[r2SCAN+rVV10] orthorhombic BaIn2Se4 (space group Pnma, #62): cell volume V (28 atoms) = 748.2 Å³